DFT results

rVV10 gives hexagonal FeCo<sub>4</sub>Pt [P6/mmm, No. 191] a cell volume V of 73.53 Å³, a number of atoms in the cell of 6 and a volume per atom of 12.25 Å³.

hybrid DFT (HSE06) predicts that tetragonal CuIn<sub>5</sub>Se<sub>4</sub>S<sub>4</sub> [P-42m, No. 111] has a cell volume V of 373.1 Å³, a number of formula units Z of 1 and a volume per atom of 26.65 Å³.

PET-MAD-S 1.6 (machine-learned potential) predicts that monoclinic ordered BaGa<sub>2</sub>Se<sub>1.5</sub>S<sub>0.5</sub>Te<sub>2</sub> [Pm, No. 6] has a cell volume V of 453.6 Å³, a number of atoms in the cell of 14 and a volume per atom of 32.40 Å³.

DFT (r2SCAN) gives stannite Cu<sub>2</sub>MnSnS<sub>4</sub> a cell volume V of 325.1 Å³, a number of formula units Z of 2 and a volume per atom of 20.32 Å³.

hybrid DFT (HSE06) gives monoclinic SrMgYWO<sub>6</sub> [Cm, No. 8] a cell volume V of 256.0 Å³ and a number of formula units Z of 2.

DFT (PBEsol) predicts that Li2SrSnTe3Se [Cm] has a cell volume V of 466.8 Å³ and a number of formula units Z of 2.

PET-MAD-S 1.6 (machine-learned potential) predicts that Ru6Al5Pb [Cmmm] has a cell volume V (Z = 2) of 337.7 Å³ and a volume per atom of 14.07 Å³.

DFT (r2SCAN) gives rhombohedral Cs<sub>2</sub>K<sub>2</sub>ZnP<sub>2</sub> [R-3m, No. 166] a cell volume V (hexagonal axes, 21 atoms) of 813.0 Å³ and a volume per atom of 38.71 Å³.

DFT (r2SCAN) predicts that tetragonal Zr<sub>4</sub>N<sub>3</sub> [P4/mmm, No. 123] has a cell volume V of 290.2 Å³ and a number of atoms in the cell of 21.

DFT (r2SCAN) gives Mg2Ru [I4/mmm] a cell volume V (Z = 2) of 99.00 Å³.

DFT (PBEsol) predicts that orthorhombic ordered Cd<sub>0.5</sub>Hg<sub>0.5</sub>Te [Pmn2<sub>1</sub>, No. 31] has a cell volume V (8 atoms) of 291.2 Å³.

DFT (r2SCAN) predicts that orthorhombic Li<sub>3</sub>CuO<sub>2</sub> [Ibam, No. 72] has a cell volume V of 218.9 Å³ and a number of formula units Z of 4.

WC predicts that cubic HfPdZn<sub>2</sub> [F-43m, No. 216] has a cell volume V of 246.4 Å³ and a number of formula units Z of 4.

DFT (PBEsol) predicts that tetragonal SbNbO<sub>4</sub> [I-4m2, No. 119] has a cell volume V of 177.9 Å³, a number of atoms in the cell of 12 and a volume per atom of 14.82 Å³.

AM05 predicts that orthorhombic ordered LaTiHf<sub>0.5</sub>Zr<sub>0.5</sub>Pt<sub>2</sub> [C222, No. 21] has a cell volume V of 427.3 Å³ and a number of atoms in the cell of 20.

DFT (PBEsol) gives calcium-intercalated graphite (CaC<sub>6</sub>) a cell volume V (hexagonal axes, Z = 3) of 215.6 Å³ and a volume per atom of 10.27 Å³.